Calculated properties

Crystal, Symmetry, System, Theory, Remark, Result, experimental value
ZrPt6Al, P4/mmm, -, WC, doubtful: it includes the strain energy of another functional's geometry, ΔEf -0.89 eV per atom, -
strontium sulfoapatite (Sr10P6O24S), -, -, r²SCAN, -, "orientation-averaged linear expansion coefficient α(300 K) 11.6 ×10⁻⁶ K⁻¹; mean CLTE, 300 K to 1000 K 12.7 ×10⁻⁶ K⁻¹; full-QHA average linear expansion coefficient α at 300 K 12.3 ×10⁻⁶ K⁻¹; average Gruneisen parameter at 300 K 1.30; isochoric temperature derivative of pressure at 300 K 2.6 MPa/K; volumetric expansion from zero-point vibrations relative to the static lattice 0.73 % of volume", -
pyrite-type MgTe2, -, "(110) surface plane, top layer Te, then Mg2Te2, from the bulk band edges", r²SCAN+rVV10, -, surface ionization potential (IP) 5.33 eV, -
monoclinic AgYTeSe, #10, -, HSE06, -, computed min. direct gap 1.432 eV, -
Nd2W3O12, Pbcn, -, "the study of doping limits (r²SCAN, against HSE06's band edges)", -, depth of the n-type pinning level below the bottom of the conduction band 1.01 eV, -
Ba2IrPtSn4, Amm2, -, r²SCAN, -, Ir–Sn nearest-neighbor distance 2.75 angstrom; Pt–Sn nearest-neighbor distance 2.78 angstrom; Ba–Ir nearest-neighbor distance 3.44 angstrom; Ba–Pt nearest-neighbor distance 3.46 angstrom, -
TiMo3S2Te6, P3m1, -, HSE06, -, D(E) averaged from about 0.4 eV below to about 0.4 eV above EF 0.137 states/eV per atom, -
orthorhombic Zr3O3N2, #63, -, r²SCAN, -, optical dielectric constant 5.36; ε_ion 13.6; n 2.32; n_max − n_min 0.237; reflectivity below the band gap 0.158; electronic polarizability volume 16.2 Å³ per formula unit, -
trigonal LaBaNaCl6, #163, -, r²SCAN+rVV10 shifted to the HSE06 gap, -, direct absorption onset at α = 1 μm⁻¹ 6.74 eV; computed absorption onset relative to the band gap 0.10 eV; direct absorption onset at α = 10 μm⁻¹ 6.81 eV; absorption coefficient at 589 nm from direct transitions 0.00 per μm; η_max of an ideal 0.5 μm thick solar cell (direct transitions only) 0.0 %, -
monoclinic CaN2H4, #14, electron transport, HSE06 + spin-orbit coupling, -, thermopower S with 1e+18 carriers/cm³ at 900 K -541 μV/K; thermopower S with 1e+19 carriers/cm³ at 900 K -345 μV/K; thermopower S with 1e+20 carriers/cm³ at 900 K -162 μV/K, -
tetragonal ordered FeGe0.5Si0.5, #123, -, r²SCAN+rVV10, -, shear modulus 89 GPa; modulus of elasticity in tension 239 GPa, -
orthorhombic Zn3MgSTe3, #38, -, PET-OMat-S (machine-learned potential), without LO-TO splitting, maximum zone-center phonon frequency (no LO-TO splitting) 293 cm-1, -
monoclinic AlAg5, #10, -, r²SCAN, -, average Bader volume of Ag 17.8 Å³; average Bader volume of Al 12.2 Å³, -
HgGa4As4Se, R3m, at 300 K, r²SCAN+rVV10, -, cubic force at classical thermal amplitudes (% of harmonic) 17; percent of heat-carrying phonon scattering due to four-phonon processes 20; Wigner coherence term as a percentage of total κL 4, -
monoclinic SnNiLa4, #11, -, r²SCAN, -, DOS(EF) 0.68 per eV per atom, -
rhombohedral InAu3Pd3, #166, -, r²SCAN, -, free-carrier plasma frequency 4.49 eV; RMS Fermi velocity 7.12 ×10⁵ m/s; resistivity–mean free path product (ρλ) 18.4 ×10⁻¹⁶ Ω m²; plasma frequency along the direction where it is lowest 3.85 eV; largest principal plasma frequency 4.78 eV; ρλ product along the best axis 16.4 ×10⁻¹⁶ Ω m², -
monoclinic Na2AsS2, #12, -, r²SCAN, -, unscreened Drude ħω_p 2.01 eV; minimum unscreened plasma energy over polarizations 0.12 eV; lowest bulk plasmon energy 2.31 eV; transparency bandwidth above the plasmon resonance 0.35 eV; solar absorptance of an opaque sample 66 %; daylight transmission at 10 nm thickness 94 %, -
tetragonal ZnNiLa2C, #123, -, HISS, -, computed E_gap 0.00 eV, -
K3Tl3OsO8, C2/m, -, HSE06, -, computed E_gap 1.19 eV, -
tetragonal In3PtCa, #107, -, r²SCAN, -, optical absorption per unit volume of a small spherical particle in water between 400 and 700 nm 18 μm²/μm³; optical absorption per unit volume of a small spherical particle in water between 700 and 1350 nm 6.7 μm²/μm³, -
2H-BaNiO3, P63/mmc, +1% biaxial strain in the (11-20) plane, HSE06+BSE, -, lowest optically allowed excitonic transition energy 2.775 eV, -
trigonal Ag2BaS2, #164, "Vac_Ag, at the defect's most favorable μ limit", r²SCAN with HSE06 band edges, -, formation energy in the 0 charge state with the Fermi level at the valence band maximum 1.20 eV; formation energy in the -1 charge state with the Fermi level at the valence band maximum 1.25 eV, -
hexagonal Ga5CrNb12C6, #189, -, r²SCAN, -, cell volume per atom 14.5 Å^3/atom, -
C9H10N4O4, P-1, -, HSE06, -, computed minimum direct band gap 2.65 eV; computed band gap in the presence of spin-orbit coupling 2.65 eV, -
orthorhombic CaO3, #41, "Vac_O^{×}, Wyckoff position 4a at (0, 0, 0.47), O-rich limit", r²SCAN, -, variation of the total magnetic moment 0.0 μ_B, -
tetragonal HfPtNiO6, #102, -, HSE06, -, max abs(m) in Ni atomic spheres 1.67 μ_B; max abs(m) in Pt atomic spheres 0.56 μ_B; max abs(m) in O atomic spheres 0.18 μ_B, -
UCu2As2, P-3m1, -, r²SCAN, -, U 6d orbital occupancy per atom 2.7; U 5f orbital occupancy per atom 3.0; centroid of the occupied U 5f PDOS (EF = 0) -0.59 eV; Cu 3d orbital occupancy per atom 9.7; centroid of the occupied Cu 3d PDOS (EF = 0) -2.87 eV; As 4s orbital occupancy per atom 1.5, -
monoclinic NbTi2CrN4, #12, -, OFR2, -, net magnetic moment μ 0.16 μ_B/atom, -
orthorhombic IrY4Si3, #25, -, r²SCAN, -, net magnetic moment μ 0.05 μ_B/atom, -
fcc Ca, Fm-3m, -, r²SCAN, -, ρ 1.54 g/cc; ΔE vs. competing phases 0 meV atom⁻¹, density = 1.54 g/cm³ (cubic)
Mn3Si3O10, C2/c, -, r²SCAN+U, -, Mn 3d orbital occupancy per atom 5.0; centre of gravity of the occupied Mn 3d states with respect to the top of the valence band -3.34 eV; Si 3p orbital occupancy per atom 0.9; centre of gravity of the occupied Si 3p states with respect to the top of the valence band -5.52 eV; O 2p orbital occupancy per atom 5.1; centre of gravity of the occupied O 2p states with respect to the top of the valence band -3.93 eV, -
NbSi/HfSiO4, -, -, r²SCAN with HSE06 band edges, a learned potential made the glass; doubtful, ΦBp 4.541 eV, -